Calculated properties

When Ni on La's site in amorphous La2O3 is calculated with HSE (remark: this method failed its lab check; a learned potential made the glass), the CTL standard deviation across sites, (+1/0), relative to E_VBM is 0.36 eV, the CTL standard deviation across sites, (0/-1), relative to E_VBM is 0.20 eV, the CTL standard deviation across sites, (-1/-2), relative to E_VBM is 0.38 eV and the CTL standard deviation across sites, (+1/-1), relative to E_VBM is 0.15 eV.